At the DFT-PBEsol level, Pb5S2Se2Te (space group I-4m2, tetragonal) (remark: doubtful: the cell's symmetry or starting geometry may have kept it from a lower structure) shows a unit-cell volume of 771.2 Å³ and a number of atoms in the cell of 20.
At the DFT-PBEsol level, RbAuSeSO8 (space group P1, triclinic) shows a unit-cell volume (Z = 1) of 192.2 Å³.
At the DFT-PBEsol level, BaPd2Sn2 (space group C2/m, monoclinic) shows a unit-cell volume (10 atoms) of 244.7 Å³.
At the vdW-DF3-opt2 level, Au2CdSnSeTe3 (space group Cm, monoclinic) (remark: doubtful: the cells may differ in a second way, such as a distortion that only some of them made, so their differences needn't come from the stated change) shows a unit-cell volume of 507.5 Å³ and a number of atoms in the cell of 16.
At the PBE+D3(BJ) level, tungsten triselenide (space group P6/mmm, hexagonal) shows a unit-cell volume (Z = 3) of 383.6 Å³.
At the DFT-PBE level, Ba2Ge3 (space group Imm2, orthorhombic) shows a unit-cell volume of 336.5 Å³, a number of formula units Z of 2 and a volume per atom of 33.65 Å³.
At the hybrid DFT (HSE06) level, LaAu2Cu2 (space group I4/mmm) shows a unit-cell volume (10 atoms) of 201.9 Å³ and a volume per atom of 20.19 Å³.
At the DFT (LDA) level, gallium(III) telluride (space group Cc, monoclinic) shows a unit-cell volume (Z = 4) of 589.0 Å³.
At the r2SCAN+SOC level, V6ZnSb (space group Pm-3, cubic) shows a unit-cell volume of 113.0 Å³ and a number of atoms in the cell of 8.
At the DFT-PBEsol level, Au6In2Sb (space group C2/m, monoclinic) shows a unit-cell volume of 344.4 Å³ and a number of formula units Z of 2.
At the DFT-PBE level, lead metaniobate (space group R3, rhombohedral) shows a unit-cell volume (hexagonal axes, Z = 9) of 1155 Å³.
According to DFT-PBEsol, CaNi2Ge2 (space group I4/mmm, tetragonal) has a unit-cell volume of 161.1 Å³, a number of formula units Z of 2 and a volume per atom of 16.11 Å³.